Simulation summary

Compound & Symmetry & System & Method & Remark & Result \\
\hline
LaSrMg4 & F-43m & - & HSE06 & doubtful: it includes the strain energy of another functional's geometry & formation energy -0.12 eV/atom \\
Ba$_{2}$YBi$_{2}$ & Ibam & - & r2SCAN+rVV10 & - & largest spin moment within a sphere 0.34 μB \\
Cr$_{2}$CoB$_{2}$ & Cmmm & - & r²SCAN & - & formation energy -0.30 eV/atom \\
KPuO$_{3}$Cl & P2$_{1}$/m & - & r2SCAN shifted to the HSE06 gap & - & onset of direct absorption at 1 per μm 2.85 eV; calculated onset above band gap 0.00 eV; onset of direct absorption at 10 per μm 2.89 eV; direct absorption at 589 nm 0.00 per μm; efficiency of an ideal solar cell 0.5 μm thick by direct absorption 6.4 % \\
Al$_{4}$(P$_{2}$S$_{6}$)$_{3}$ & C2 & point defect $\mathrm{Br_{S}}$, site 4c at 0.08 0.02 0.76 & r2SCAN+rVV10 with HSE06 band edges & - & zero phonon line (hole capture at charge 0) 1.92 eV; relaxation energy (hole capture at charge 0) 0.93 eV; mean phonon energy (hole capture at charge 0) 24 meV; lower bound on the Huang Rhys factor (hole capture at charge 0) 39.3; classical barrier to nonradiative capture (hole capture at charge 0) 0.26 eV; emission peak if radiative (hole capture at charge 0) 0.98 eV \\
double perovskite La$_{2}$MnCrO$_{6}$ & - & - & r2SCAN+U & - & Neel temperature 55 K; mean field temperature 90 K; Curie Weiss temperature -48 K; magnon bandwidth 17 meV; fastest magnon speed 6.5 km/s; slowest magnon speed 2.4 km/s \\
diamond-cubic Ge & Fd-3m & C on Ge's site next to interstitial H & r²SCAN & - & transition level above valence band (0/-1) 0.33 eV \\
Ru$_{2}$CuAl$_{3}$ & Cmmm & - & r²SCAN & - & formation energy -0.67 eV/atom \\
Li2CN2 & I4/mmm & - & r²SCAN & - & mean longitudinal polar phonon 83 meV \\
Cu$_{2}$Zn$_{0.625}$Mg$_{0.375}$SiS$_{4}$ & Pmn2$_{1}$ & randomly mixed alloy & HSE06 & - & calculated band gap with spin-orbit coupling 2.75 eV; calculated gap bowing 0.31 eV \\
Ba$_{2}$RhZn$_{3}$Sn$_{4}$ & P$\bar{4}$m2 & - & r²SCAN & - & states at the Fermi level 0.53 per eV per atom \\
MgGeN2 & I-42d & - & r²SCAN & - & vibrational free energy (50 K) 83 meV/atom; vibrational free energy (100 K) 82 meV/atom; vibrational free energy (200 K) 77 meV/atom; vibrational free energy (298 K) 65 meV/atom; vibrational free energy (600 K) -2 meV/atom; vibrational free energy (1000 K) -145 meV/atom \\
corundum (aluminium oxide) & - & ($\mathrm{Y_{Al}}$–$\mathrm{C_{Al}}$) defect complex & HSE06 & C_Al–Y_Al(-3) can rearrange into a lower defect; C_Al–Y_Al(-3) is lower with its parts further apart; C_Al–Y_Al(-3) has rearranged away from the named sites; the host may rearrange around C_Al(-3) & binding energy (positive if they attract) (C_Al(-3) + Y_Al(0) → C_Al–Y_Al(-3)) 0.70 eV \\
orthorhombic aluminium molybdate & - & - & r²SCAN & without LO-TO splitting & highest zone-center phonon frequency 1042 cm-1 \\
CaAgTeBr & R-3m & - & r2SCAN+rVV10 & - & exfoliation energy 12.5 meV/Å²; exfoliation energy 27 meV/atom; layer ionisation energy 5.32 eV; layer electron affinity 2.97 eV \\
orthorhombic Pd$_{3}$S(001) grown on cubic iridium(100), coincidence cell 2 & - & - & r2SCAN+rVV10 & - & work of separation 3.49 J/m²; shortest distance across 2.61 Å \\
Bi$_{2}$O$_{2}$(SO$_{4}$) & C2/c & point defect $\mathrm{Zr_{Bi}}$, in the growth that favours it most & r2SCAN with HSE06 band edges & further charges may be stable & formation energy with Fermi level in mid gap 0.47 eV \\
Li$_{2}$SrSiSe$_{4}$ & I$\bar{4}$2m & - & r2SCAN+rVV10 & - & formation energy -1.39 eV/atom \\
PtAg14Au & Amm2 & - & r²SCAN & - & nearest neighbours (Ag–Ag) 2.87 Å; nearest neighbours (Ag–Au) 2.88 Å; nearest neighbours (Pt–Ag) 2.88 Å \\
pyrite-type SiN$_{2}$ & - & -1.2% biaxial strain in the (001) plane & PBEsol & - & lowest optical phonon at the zone centre (negative if imaginary) 401.9 cm⁻¹; mean electronic relative permittivity 5.525; long-wavelength refractive index (mean over directions) 2.350 \\
TaFeSi & Pnma & - & r²SCAN & - & rms displacement along one axis at 298 K (Ta) 0.057 Å; rms displacement along one axis at 298 K (Fe) 0.065 Å; rms displacement along one axis at 298 K (Si) 0.063 Å \\
Ba2Pd(PO4)2 & C2/m & - & r²SCAN & - & formation energy -2.64 eV/atom \\
LaIr2Ge2 & I4/mmm & - & r²SCAN & - & states at Fermi level with spin-orbit coupling 0.31 per eV per atom \\
ZnAl2 & I4/mmm & - & r²SCAN & - & elastic constant (C11) 141 GPa; elastic constant (C12) 71.9 GPa; elastic constant (C13) 60.8 GPa; elastic constant (C33) 149 GPa; elastic constant (C44) 34.6 GPa; elastic constant (C66) 33.3 GPa \\